{"formula": "HfMn2Al5", "sg": "I4/mmm", "xc": "GGA-PBEsol", "total magnetic moment [μB per formula unit]": 0.00}
{"formula": "Fe2 Ni1 Zr8", "sg": "C2/m, No. 12", "xc": "r2SCAN meta-GGA", "total magnetic moment [μB per formula unit]": 0.00}
{"formula": "C1 Co2 Mn1 Ni1", "sg": "P4/mmm, No. 123", "xc": "r2SCAN meta-GGA", "total magnetic moment [μB per formula unit]": 7.68}
{"formula": "Bi3 Hg1 Rh2", "sg": "Fmm2, No. 42", "xc": "GGA-PBE", "total magnetic moment [μB per formula unit]": 0.00}
{"formula": "Au1 Co3 Ni4", "sg": "Cm, No. 8", "xc": "r2SCAN meta-GGA", "remark": "another spin order may be lower", "total magnetic moment [μB per formula unit]": 8.50}
{"formula": "C1 Gd2 O5", "sg": "Cmcm, No. 63", "xc": "r2SCAN meta-GGA", "total magnetic moment [μB per formula unit]": 0.00}
{"formula": "Mg2Fe3Sb", "sg": "R-3m", "xc": "r2SCAN meta-GGA", "total magnetic moment [μB per formula unit]": 0.00}
{"formula": "Eu1 Hg4 P12 Te1", "sg": "P-6, No. 174", "xc": "r2SCAN+rVV10", "remark": "the magnetic order is undecided", "total magnetic moment [μB per formula unit]": 6.93}
{"formula": "TeSe", "sg": "P2", "xc": "optB86b-vdW", "total magnetic moment [μB per formula unit]": 0.00}
{"formula": "Ti5In2Al", "sg": "I4/mcm", "xc": "r2SCAN+rVV10", "total magnetic moment [μB per formula unit]": 0.00}
{"formula": "Cl4 Mo1 Zn1", "sg": "C2/m, No. 12", "xc": "r2SCAN+U+rVV10", "total magnetic moment [μB per formula unit]": 0.00}
{"formula": "Co1 Fe2", "sg": "Cmmm, No. 65", "xc": "DFT-LDA", "total magnetic moment [μB per formula unit]": 6.51}
{"formula": "Cl6 Hf1 Mn1", "sg": "R-3, No. 148", "xc": "r2SCAN+U+rVV10", "total magnetic moment [μB per formula unit]": 0.00}
{"formula": "In1 Nb5", "sg": "P4/mmm, No. 123", "xc": "r2SCAN meta-GGA", "total magnetic moment [μB per formula unit]": 0.00}
{"formula": "Ba4 Fe1 Ni1 O8", "sg": "Pc, No. 7", "xc": "HSEsol", "remark": "another spin order may be lower", "total magnetic moment [μB per formula unit]": 6.00}
{"formula": "Mn1 Nb1 Se5", "sg": "P21/m, No. 11", "xc": "HSE06 hybrid DFT", "remark": "not the ground state", "total magnetic moment [μB per formula unit]": 3.90}
{"formula": "Cu1 Fe1 Ga1", "sg": "P4/nmm, No. 129", "xc": "r2SCAN meta-GGA", "total magnetic moment [μB per formula unit]": 2.40}
{"formula": "Cl8 Fe2 O2 Tl7", "sg": "Immm, No. 71", "xc": "r2SCAN meta-GGA", "total magnetic moment [μB per formula unit]": 0.00}
{"formula": "rhombohedral BiFeO3", "xc": "DFT-LDA", "remark": "in its own antiferromagnetic order", "total magnetic moment [μB per formula unit]": 0.00}
{"formula": "Cl4 Eu1 Sn1", "sg": "P4/mmm, No. 123", "xc": "r2SCAN+rVV10", "remark": "the magnetic order is undecided", "total magnetic moment [μB per formula unit]": 6.99}
{"formula": "Au1 O3 Sn1", "sg": "Cmmm, No. 65", "xc": "r2SCAN meta-GGA", "total magnetic moment [μB per formula unit]": 0.00}
{"formula": "gamma′-Ni3Al", "xc": "WC", "total magnetic moment [μB per formula unit]": 0.40}
{"formula": "Bi1 Cu8", "sg": "C2/m, No. 12", "xc": "r2SCAN meta-GGA", "total magnetic moment [μB per formula unit]": 0.00}
{"formula": "Al1 C1 F1 O3", "sg": "P-62c, No. 190", "xc": "HSE06 hybrid DFT", "total magnetic moment [μB per formula unit]": 0.00}